{"formula": "paramelaconite (Cu₄O₃)", "xc": "DFT (r2SCAN)", "volume of the unit cell (28 atoms) [Å³]": 331.6}
{"formula": "YTaGe", "sg": "P4/nmm", "xc": "r2SCAN+SOC", "unit cell volume (6 atoms) [Å³]": 126.4}
{"formula": "Cd5Ag", "sg": "P-6m2", "xc": "vdW-DF", "cell volume V (6 atoms) [Å³]": 137.1}
{"formula": "cubic trihafnium tetranitride", "sg": "I-43d", "xc": "BLYP", "cell volume (Z = 4) [Å³]": 321.7, "volume per atom [Å³]": 11.49}
{"formula": "ThTcRuP₂", "sg": "Pnma", "xc": "DFT (r2SCAN)", "cell volume (Z = 4) [Å³]": 357.6}
{"formula": "Mg₄ZrTiO₈", "sg": "C2/m", "xc": "SevenNet-l3i5 (machine-learned potential)", "unit cell volume [Å³]": 326.1, "number of formula units Z": 2, "volume per atom [Å³]": 11.64}
{"formula": "Hg₂CdZnS₄", "sg": "I-42m", "xc": "DFT (r2SCAN)", "unit cell volume [Å³]": 385.0, "number of formula units Z": 2}
{"formula": "Mn₆Si₂B", "sg": "P-62m", "xc": "DFT (r2SCAN)", "unit-cell volume (Z = 1) [Å³]": 107.5}
{"formula": "MgNiSn", "sg": "Pnma", "xc": "DFT (r2SCAN)", "volume of the conventional unit cell [Å³]": 211.0, "number of atoms in the cell": 12, "volume per atom [Å³]": 17.58}
{"formula": "Hf6RuBi2", "sg": "P-62m", "xc": "DFT (r2SCAN)", "cell volume (9 atoms) [Å³]": 196.4, "volume per atom [Å³]": 21.82}
{"formula": "As₂Se₃ (diarsenic triselenide)", "sg": "P-3m1", "xc": "HSE06+D3(BJ)", "cell volume [Å³]": 109.4, "number of formula units Z": 1, "volume per atom [Å³]": 21.88}
{"formula": "TiVN", "sg": "P4/nmm", "xc": "HISS", "volume of the conventional unit cell [Å³]": 64.18, "number of atoms in the cell": 6}
{"formula": "Cs₃SeO₄F", "sg": "I4/mcm", "xc": "DFT (r2SCAN)", "cell volume V (36 atoms) [Å³]": 809.4, "volume per atom [Å³]": 22.48}
{"formula": "LiMg₇", "sg": "P-6m2", "xc": "DFT-PBEsol", "volume of the conventional unit cell (8 atoms) [Å³]": 176.5}
{"formula": "Tc₃Ru", "sg": "Pm-3m", "xc": "DFT (r2SCAN)", "cell volume V [Å³]": 56.28, "number of atoms in the cell": 4}
{"formula": "ZnMn₂Te₄", "sg": "Fd-3m", "xc": "DFT-PBEsol", "conventional cell volume [Å³]": 1480, "number of atoms in the cell": 56, "volume per atom [Å³]": 26.42}